{"formula": "TiNiPdZn", "sg": "I-4m2", "xc": "r²SCAN", "field gradient Vzz (Zn) [×10²¹ V/m²]": -0.27, "field gradient's asymmetry (Zn)": 0.00, "quadrupole coupling size (Zn) [MHz]": 0.807, "highest NQR line (Zn) [MHz]": 0.242}
{"formula": "monoclinic Ba2CeThS6", "sg": "P21/c", "xc": "r²SCAN+rVV10", "field gradient Vzz (Ba) [×10²¹ V/m²]": -4.97, "field gradient's asymmetry (Ba)": 0.15, "quadrupole coupling size (Ba) [MHz]": 28.4, "highest NQR line (Ba) [MHz]": 14.2, "field gradient Vzz (Ce) [×10²¹ V/m²]": 1.80, "field gradient's asymmetry (Ce)": 0.91}
{"formula": "tetragonal NbAu4", "sg": "I4/mmm", "xc": "r²SCAN", "field gradient Vzz (Nb) [×10²¹ V/m²]": 3.67, "field gradient's asymmetry (Nb)": 0.00, "quadrupole coupling size (Nb) [MHz]": 28.4, "highest NQR line (Nb) [MHz]": 4.73}
{"formula": "tetragonal CrGeON", "sg": "P4/nmm", "xc": "r²SCAN+rVV10", "field gradient Vzz (Cr) [×10²¹ V/m²]": 7.79, "field gradient's asymmetry (Cr)": 0.00, "quadrupole coupling size (Cr) [MHz]": 28.2, "highest NQR line (Cr) [MHz]": 14.1, "field gradient Vzz (Ge) [×10²¹ V/m²]": -10.5, "field gradient's asymmetry (Ge)": 0.00}
{"formula": "tetragonal La2Y4Sb3N2", "sg": "I4/mmm", "xc": "r²SCAN+rVV10", "field gradient Vzz (N) [×10²¹ V/m²]": 0.21, "field gradient's asymmetry (N)": 0.00, "quadrupole coupling size (N) [MHz]": 0.102, "highest NQR line (N) [MHz]": 0.076}
{"formula": "monoclinic Cu4Zn5Ga", "sg": "C2/m", "xc": "r²SCAN", "field gradient Vzz (Ga) [×10²¹ V/m²]": 11.4, "field gradient's asymmetry (Ga)": 0.01, "quadrupole coupling size (Ga) [MHz]": 47.1, "highest NQR line (Ga) [MHz]": 23.5}
{"formula": "Tl2Ni2TeO6", "sg": "C2/m", "xc": "r²SCAN+U", "field gradient Vzz (Te) [×10²¹ V/m²]": 4.78, "field gradient's asymmetry (Te)": 0.38}
{"formula": "monoclinic Ca4MgRu", "sg": "C2/c", "xc": "r²SCAN", "field gradient Vzz (Mg) [×10²¹ V/m²]": -0.41, "field gradient's asymmetry (Mg)": 0.59, "quadrupole coupling size (Mg) [MHz]": 1.98, "highest NQR line (Mg) [MHz]": 0.560, "field gradient Vzz (Ru) [×10²¹ V/m²]": -6.20, "field gradient's asymmetry (Ru)": 0.44}
{"formula": "orthorhombic MgNiO3", "sg": "Pnma", "xc": "r²SCAN+U", "field gradient Vzz (Mg) [×10²¹ V/m²]": 1.41, "field gradient's asymmetry (Mg)": 0.99, "quadrupole coupling size (Mg) [MHz]": 6.79, "highest NQR line (Mg) [MHz]": 1.80, "field gradient Vzz (Ni) [×10²¹ V/m²]": -2.05, "field gradient's asymmetry (Ni)": 0.93}
{"formula": "Zr3Si", "sg": "Pnma", "xc": "r²SCAN", "field gradient Vzz (Si) [×10²¹ V/m²]": 1.25, "field gradient's asymmetry (Si)": 0.19}
{"formula": "hexagonal Y3CuGa3Sn2", "sg": "P-62m", "xc": "r²SCAN", "field gradient Vzz (Ga) [×10²¹ V/m²]": -5.17, "field gradient's asymmetry (Ga)": 0.90, "quadrupole coupling size (Ga) [MHz]": 21.4, "highest NQR line (Ga) [MHz]": 12.0, "field gradient Vzz (Sn) [×10²¹ V/m²]": -16.9, "field gradient's asymmetry (Sn)": 0.00}
{"formula": "monoclinic Gd(OH)S", "sg": "P21/m", "xc": "r²SCAN", "field gradient Vzz (Gd) [×10²¹ V/m²]": 6.27, "field gradient's asymmetry (Gd)": 0.62, "quadrupole coupling size (Gd) [MHz]": 193, "highest NQR line (Gd) [MHz]": 102, "field gradient Vzz (O) [×10²¹ V/m²]": 11.2, "field gradient's asymmetry (O)": 0.02}
{"formula": "orthorhombic TiNbSi", "sg": "Pnma", "xc": "r²SCAN", "field gradient Vzz (Ti) [×10²¹ V/m²]": 1.47, "field gradient's asymmetry (Ti)": 0.87, "quadrupole coupling size (Ti) [MHz]": 8.80, "highest NQR line (Ti) [MHz]": 1.73, "field gradient Vzz (Nb) [×10²¹ V/m²]": 2.06, "field gradient's asymmetry (Nb)": 0.67}
{"formula": "orthorhombic CsRb2RuF6", "sg": "Pmmn", "xc": "r²SCAN", "field gradient Vzz (Cs) [×10²¹ V/m²]": -12.8, "field gradient's asymmetry (Cs)": 0.50, "quadrupole coupling size (Cs) [MHz]": 1.06, "highest NQR line (Cs) [MHz]": 0.222, "field gradient Vzz (Rb) [×10²¹ V/m²]": 4.24, "field gradient's asymmetry (Rb)": 0.39}
{"formula": "tetragonal Ca2Pd5Sn", "sg": "I4mm", "xc": "r²SCAN", "field gradient Vzz (Ca) [×10²¹ V/m²]": 1.08, "field gradient's asymmetry (Ca)": 0.21, "quadrupole coupling size (Ca) [MHz]": 1.06, "highest NQR line (Ca) [MHz]": 0.227, "field gradient Vzz (Sn) [×10²¹ V/m²]": 6.61, "field gradient's asymmetry (Sn)": 0.00}
{"formula": "rhombohedral Ca2IrGa3", "sg": "R-3m", "xc": "r²SCAN", "field gradient Vzz (Ca) [×10²¹ V/m²]": 1.01, "field gradient's asymmetry (Ca)": 0.00, "quadrupole coupling size (Ca) [MHz]": 0.998, "highest NQR line (Ca) [MHz]": 0.214, "field gradient Vzz (Ga) [×10²¹ V/m²]": -7.72, "field gradient's asymmetry (Ga)": 0.24}
{"formula": "orthorhombic KGd(CO3)F2", "sg": "Fddd", "xc": "r²SCAN", "field gradient Vzz (K) [×10²¹ V/m²]": -1.93, "field gradient's asymmetry (K)": 0.50, "quadrupole coupling size (K) [MHz]": 2.81, "highest NQR line (K) [MHz]": 1.46, "field gradient Vzz (Gd) [×10²¹ V/m²]": -10.1, "field gradient's asymmetry (Gd)": 0.95}
{"formula": "hexagonal Ac5TlAl5", "sg": "P-6m2", "xc": "r²SCAN", "field gradient Vzz (Tl) [×10²¹ V/m²]": 2.40, "field gradient's asymmetry (Tl)": 0.00}
{"formula": "orthorhombic CaMo2O4", "sg": "Pnma", "xc": "r²SCAN+U", "field gradient Vzz (Ca) [×10²¹ V/m²]": -0.51, "field gradient's asymmetry (Ca)": 0.71, "quadrupole coupling size (Ca) [MHz]": 0.505, "highest NQR line (Ca) [MHz]": 0.102}
{"formula": "orthorhombic Ni5Pt6As", "sg": "Immm", "xc": "r²SCAN", "field gradient Vzz (As) [×10²¹ V/m²]": 1.95, "field gradient's asymmetry (As)": 0.65, "quadrupole coupling size (As) [MHz]": 14.7, "highest NQR line (As) [MHz]": 7.83}
{"formula": "orthorhombic CsBaZnF6", "sg": "Imma", "xc": "r²SCAN", "field gradient Vzz (Cs) [×10²¹ V/m²]": -11.7, "field gradient's asymmetry (Cs)": 0.46, "quadrupole coupling size (Cs) [MHz]": 0.969, "highest NQR line (Cs) [MHz]": 0.203, "field gradient Vzz (Ba) [×10²¹ V/m²]": -12.1, "field gradient's asymmetry (Ba)": 0.09}
{"formula": "rhombohedral Cs2U3MoO12", "sg": "R-3m", "xc": "r²SCAN+U", "field gradient Vzz (Cs) [×10²¹ V/m²]": 0.45, "field gradient's asymmetry (Cs)": 0.00, "quadrupole coupling size (Cs) [MHz]": 0.038, "highest NQR line (Cs) [MHz]": 0.008, "field gradient Vzz (Mo) [×10²¹ V/m²]": 15.6, "field gradient's asymmetry (Mo)": 0.00}
{"formula": "rhombohedral ZrNb2Mn9", "sg": "R-3m", "xc": "r²SCAN", "field gradient Vzz (Zr) [×10²¹ V/m²]": -2.79, "field gradient's asymmetry (Zr)": 0.35, "quadrupole coupling size (Zr) [MHz]": 11.9, "highest NQR line (Zr) [MHz]": 3.48, "field gradient Vzz (Nb) [×10²¹ V/m²]": -2.09, "field gradient's asymmetry (Nb)": 0.41}
{"formula": "rhombohedral Sr2O(CN2)", "sg": "R-3m", "xc": "r²SCAN", "field gradient Vzz (O) [×10²¹ V/m²]": -0.78, "field gradient's asymmetry (O)": 0.00, "quadrupole coupling size (O) [MHz]": 0.485, "highest NQR line (O) [MHz]": 0.145, "field gradient Vzz (N) [×10²¹ V/m²]": 1.57, "field gradient's asymmetry (N)": 0.00}